1. Ba3CaTc2N6 (P-3m1): r2SCAN field gradient Vzz (Ca) -2.48 ×10²¹ V/m², field gradient's asymmetry (Ca) 0.00, quadrupole coupling size (Ca) 2.45 MHz, highest NQR line (Ca) 0.525 MHz, field gradient Vzz (Tc) 16.9 ×10²¹ V/m², field gradient's asymmetry (Tc) 0.00
2. Sc5SiSe4 (001) surface (I4/m), Sc5SiSe4 termination above Sc5SiSe4: r2SCAN work function 3.12 eV